DFT results

Q: What does r2SCAN+rVV10 give for P4/nmm BaHfN2(001) on Pm-3m KMgF3(100)?
A: The work of separation is 1.86 J/m², the shortest distance across is 2.20 Å and the interface dipole is -1.92 eV.